Calculated properties

Pt2Si0.75Sn2.25 in P63/mmc, random alloy
functional: r²SCAN
V/N: 20.3 A^3/atom